ordered In0.25Ga0.75P0.5As0.5 (R3m) (+2.25% shear strain between [0001] and [1-100]) was studied in HSE06, where its lowest ω_opt(Γ) (< 0 if imaginary) equals 45.68 cm^-1. Within SevenNet-0 (machine-learned potential), NiHf4 (I4/m) (at 6 GPa) is found to have a lowest ω_opt(Γ) (< 0 if imaginary) of 47.15 cm^-1. Within HSE06, Sn2Ir2Mg (P-3m1) is found to have a lowest ω_opt(Γ) (< 0 if imaginary) of 81.58 cm^-1. Within SevenNet-l3i5 (machine-learned potential), SnSr2O3F2 (P4/nmm) is found to have a lowest ω_opt(Γ) (< 0 if imaginary) of 19.51 cm^-1. Within PET-OMat-S+D3(BJ) (machine-learned potential), ordered Mg0.25Cd0.25Zn0.5Se (P3m1) is found to have a lowest ω_opt(Γ) (< 0 if imaginary) of 32.18 cm^-1, a directionally averaged lattice thermal conductivity κL at 300 K of 5.140 W/(m·K), a lattice thermal conductivity κ⊥ (normal to c) at 300 K of 5.818 W/(m·K), a lattice thermal conductivity in the c direction at 300 K of 3.785 W/(m·K) and a direction-averaged lattice contribution to the thermal conductivity at 300 K with every element isotopically pure of 5.308 W/(m·K). Within r2SCAN, YRu2GeSi (I4mm) (+3% biaxial strain in the (001) plane) is found to have a lowest ω_opt(Γ) (< 0 if imaginary) of 117.7 cm^-1. CrW2Si2C5 (P3m1) (on the lattice of W2HfSi2C5) was studied in r2SCAN, where its lowest ω_opt(Γ) (< 0 if imaginary) equals 56.95 cm^-1. Sr2PtZn (R3m) was studied in PET-OMAD-S (machine-learned potential), where its lowest ω_opt(Γ) (< 0 if imaginary) equals 80.40 cm^-1. NaCl-type InP (-0.75% uniaxial strain along [111]) was studied in r2SCAN, where its lowest ω_opt(Γ) (< 0 if imaginary) equals 159.4 cm^-1. In3Pd2 (P-3m1) (+1% uniaxial strain along [11-20]) was studied in PBEsol, where its lowest ω_opt(Γ) (< 0 if imaginary) equals 90.13 cm^-1. Within PET-OMat-S (machine-learned potential), B2PAs (P-4m2) (+0.75% biaxial strain in the (100) plane) is found to have a lowest ω_opt(Γ) (< 0 if imaginary) of 252.5 cm^-1. Within PBEsol, BeZn3S2Se2 (Cmm2) (+1% biaxial strain in the (001) plane) is found to have a lowest ω_opt(Γ) (< 0 if imaginary) of 78.95 cm^-1, an average ε∞ of 6.464 and a polarization-averaged long-wavelength refractive index of 2.542. In3AlSbAs3 (Pmm2) (at 2 GPa) was studied in LDA, where its lowest ω_opt(Γ) (< 0 if imaginary) equals 40.04 cm^-1. Within rVV10, GaSeI (P21/m) is found to have a lowest ω_opt(Γ) (< 0 if imaginary) of 36.88 cm^-1. Within MACE-MPA-0 (machine-learned potential), Al5TaTi2 (Pmm2) is found to have a lowest ω_opt(Γ) (< 0 if imaginary) of 124.0 cm^-1. NiTa2 (I4/mmm) was studied in PET-OMat-S (machine-learned potential), where its lowest ω_opt(Γ) (< 0 if imaginary) equals 96.84 cm^-1. Within HSE06, Ta6CSb (R-3) is found to have a lowest ω_opt(Γ) (< 0 if imaginary) of 68.84 cm^-1. Within SevenNet-0 (machine-learned potential), AlZnHf4N2 (P-6m2) is found to have a lowest ω_opt(Γ) (< 0 if imaginary) of 38.86 cm^-1. Within PBEsol, ordered Hf0.5Zr0.5O2 (P-4m2) (at 2.5 GPa) is found to have a lowest ω_opt(Γ) (< 0 if imaginary) of 111.9 cm^-1, an average ε∞ of 5.380, a directionally averaged lattice thermal conductivity κL at 300 K of 4.990 W/(m·K), a lattice thermal conductivity κ⊥ (normal to c) at 300 K of 5.478 W/(m·K), a lattice thermal conductivity in the c direction at 300 K of 4.015 W/(m·K) and a direction-averaged lattice contribution to the thermal conductivity at 300 K with every element isotopically pure of 4.999 W/(m·K). Within PBEsol, Na2Mg2SbBi (P4mm) is found to have a lowest ω_opt(Γ) (< 0 if imaginary) of 65.08 cm^-1. Sc2LiGa3 (P3m1) was studied in PBEsol, where its lowest ω_opt(Γ) (< 0 if imaginary) equals 120.8 cm^-1. Within r2SCAN, ordered In0.2Ga0.8P0.6As0.4 (I-4m2) is found to have a lowest ω_opt(Γ) (< 0 if imaginary) of 52.55 cm^-1. niggliite (SnPt) was studied in PBEsol, where its lowest ω_opt(Γ) (< 0 if imaginary) equals 76.82 cm^-1. AlIn2N3 (P-3m1) was studied in PBEsol, where its lowest ω_opt(Γ) (< 0 if imaginary) equals 113.7 cm^-1, its directionally averaged lattice thermal conductivity κL at 300 K equals 8.116 W/(m·K), its lattice thermal conductivity κ⊥ (normal to c) at 300 K equals 7.774 W/(m·K), its lattice thermal conductivity in the c direction at 300 K equals 8.799 W/(m·K) and its direction-averaged lattice contribution to the thermal conductivity at 300 K with every element isotopically pure equals 8.122 W/(m·K).